Simulation summary

r²SCAN predicts that Sr2Pd4AgGa3 [No. 115] has an ε2 at 0.5 eV excluding the intraband (Drude) term of 72, an ε2 at 0.75 eV excluding the intraband (Drude) term of 49, an ε2 at 1 eV excluding the intraband (Drude) term of 37, an ε2 at 1.25 eV excluding the intraband (Drude) term of 23, an ε2 at 1.5 eV excluding the intraband (Drude) term of 17 and an ε2 at 2 eV excluding the intraband (Drude) term of 9.6.
r2SCAN+rVV10 gives Zr5As2Te4 [R-3m] a shear elastic modulus of 34 GPa and a Young's modulus (Y) of 85 GPa.
vdW-DF-cx predicts that SrAsH [No. 160] has a directional harmonic mean hole mass ⟨1/mh*⟩⁻¹ of 0.236 mₑ.
LAK predicts that a sheet of Sn2SeTe (+1% biaxial strain in its plane) (remark: doubtful: it relaxed to a cell whose proportions differ from the given one's by over 8%) has a directional harmonic mean hole mass ⟨1/mh*⟩⁻¹ of 0.877 mₑ, a strain energy of 0.854 meV/atom and a mean in-plane stress (σxx + σyy)/2 (negative in compression) of 0.304 N/m.
HSE06 gives a substitutionally disordered alloy of Cu2Cd0.9Zn0.1GeTe4 [No. 121] a calculated electronic band gap of 0.65 eV.
r²SCAN gives BaIn4 [I4/mmm] a mean phonon frequency ⟨ω⟩ for Ba atoms of 64 cm-1 and a mean phonon frequency ⟨ω⟩ for In atoms of 93 cm-1.
r²SCAN gives Y3InN2 [No. 194] a shear elastic modulus of 70 GPa and a Young's modulus (Y) of 173 GPa.
r2SCAN+rVV10 gives RhPS4 [No. 2] (absolute temperature 600 K) a third-order anharmonic force in classically sampled thermal configurations as a percent of the harmonic force of 22, a four-phonon percentage of the total scattering rate of heat-carrying phonons of 13 and a percentage contribution of tunneling to thermal conductivity of 5.
PBEsol+DMFT gives rhodium(III) fluoride [No. 167] a largest long-lived d-shell local moment in the paramagnetic state of 0.032 Bohr magnetons and a maximum instantaneous local moment of a d shell of 0.819 Bohr magnetons.
r²SCAN predicts that YPd4CuGa2 [No. 166] has a density of states at the Fermi energy of 0.45 per eV per atom.
PBEsol+SOC gives TcNiPdSe6 [P312] (remark: doubtful: a missing or small moment may come from starting with too little spin, or none) a D(E) averaged from about 0.2 eV below to about 0.2 eV above EF of 0.849 states/eV per atom, a maximum local spin moment of 0.058 Bohr magnetons and a maximum magnitude of the site-projected orbital moment of 0.002 Bohr magnetons.
r²SCAN predicts that TbPS [Pnma] has a S a-axis RMS displacement at 298 K of 0.073 angstrom, a √⟨u_b²⟩ of S at 298 K of 0.071 angstrom and a root mean square atomic displacement (S, ∥ c, 298 K) of 0.079 angstrom.
r2SCAN+rVV10 gives Ba2LaN2 [No. 166] a sliding energy barrier of 0.07 meV Å⁻² and a sliding barrier ΔE_slide (larger value if there are two inequivalent gaps) of 0.07 meV Å⁻².
r2SCAN+SOC gives hole carriers in C3H8CaNO7P [No. 4] (remark: The holes are so heavy that they may hop rather than move in bands, which the calculation assumes) a thermopower S with 1e+18 carriers/cm³ at 600 K of 788 μV K⁻¹, a thermopower S with 1e+19 carriers/cm³ at 600 K of 589 μV K⁻¹, a thermopower S with 1e+20 carriers/cm³ at 600 K of 390 μV K⁻¹ and a thermopower S with 1e+21 carriers/cm³ at 600 K of 188 μV K⁻¹.
r²SCAN predicts that Li6CuF8 [I4/mmm] has a formation enthalpy of -2.86 eV/atom.
r²SCAN predicts that Ca3Pt2Sb3 [No. 63] has a density of states at the Fermi energy of 0.26 per eV per atom.